Calculated properties

formula, space group, functional, silver electric field gradient (Vzz) [×10²¹ V/m²], asymmetry parameter η of the Ag EFG tensor, strontium electric field gradient (Vzz) [×10²¹ V/m²], asymmetry parameter η of the Sr EFG tensor, magnitude of the Sr quadrupole coupling constant [MHz], max. NQR freq. (Sr) [MHz]
Ag1 La1 Se3 Sr1, "Cmcm, orthorhombic", r2SCAN+rVV10, 2.93, 0.42, -3.13, 0.32, 23.1, 3.81